Computed values

Within r²SCAN, intermetallic MnCoGa$_{2}$ (space group #139) is found to have a distance to the convex hull of 50 meV/atom, an atomisation energy per atom of 3.59 eV atom⁻¹, a N(E$_{F}$) of 0.28 per eV per atom, an unenhanced Sommerfeld coefficient γ of 2.64 mJ/(mol K²) and a mass per unit volume of 8.04 g/cc. Within r2SCAN+U, barium gallium chromium oxide (BaGaCr$_{2}$O$_{8}$) (space group #147) is found to have a distance to the convex hull of 93 meV/atom, a N(E$_{F}$) of 0.38 per eV per atom, an unenhanced Sommerfeld coefficient γ of 10.8 mJ/(mol K²) and a mass per unit volume of 4.30 g/cc. Rb$_{2}$HCl (space group #123) was studied in LDA, where its α$_{V}$/3 (300 K) equals 29.25 ppm/K, its average Grüneisen parameter at 300 K equals 1.330, its heat capacity C$_{p}$ at 300 K equals 93.56 J/(mol K) and its third-law entropy at 298.15 K equals 159.40 J/(mol K). Within r²SCAN, intermetallic Sr$_{2}$PtAuIn$_{4}$ (space group #38) is found to have a distance to the convex hull of 7 meV/atom, an atomisation energy per atom of 3.50 eV atom⁻¹, a N(E$_{F}$) of 0.40 per eV per atom, an unenhanced Sommerfeld coefficient γ of 7.52 mJ/(mol K²), a mass per unit volume of 8.47 g/cc and a formation energy per atom including spin-orbit coupling of -0.715 eV atom⁻¹. La6Co3Zn (space group P21/m) was studied in r²SCAN, where its distance to the convex hull equals 115 meV/atom, its atomisation energy per atom equals 3.93 eV atom⁻¹, its N(E$_{F}$) equals 0.74 per eV per atom, its unenhanced Sommerfeld coefficient γ equals 17.5 mJ/(mol K²) and its mass per unit volume equals 6.40 g/cc. In the lab, Al2O3 (R-3c) shows a heat capacity of 79.04 J/(mol K) (alpha, 298.15 K). alpha-Al$_{2}$O$_{3}$ (space group #167) was studied in r2SCAN, quasi-harmonic to first order, at constant pressure, with the electrons' part, if any, where its C$_{p}$(300 K) from r2SCAN equals 80.0 J/(mol K). Within PBEsol+DMFT, B19 TiPt (space group Pmma) is found to have a Sommerfeld coefficient γ of 5.746 mJ/(mol K²). As measured, WB (tetragonal, I41/amd) has a standard entropy of 33.1 J/(mol K) (298 K). Within r²SCAN, β-WB is found to have an entropy of lattice vibrations at 50 K of 2.4 J/(mol K), an entropy of lattice vibrations at 100 K of 10.8 J/(mol K), an entropy of lattice vibrations at 200 K of 27.0 J/(mol K), an entropy of lattice vibrations at 298 K of 40.4 J/(mol K), an entropy of lattice vibrations at 600 K of 70.0 J/(mol K) and an entropy of lattice vibrations at 1000 K of 94.2 J/(mol K).